Simulation summary

CrLiBr4, neutral antisite Cr on the Li sublattice (Cr(Li)) in a sheet, simulation box of 36 atoms by LDA => total magnetization of the cell 23 Bohr magnetons, highest spin magnetic moment among all atomic sites 3.606 Bohr magnetons
LiFrPo [P4/nmm, No. 129], neutral interstitial Cu (Cu(i)), simulation box of 24 atoms by MS-PBEl => total magnetization of the cell 0.927 Bohr magnetons, highest spin magnetic moment among all atomic sites 0.225 Bohr magnetons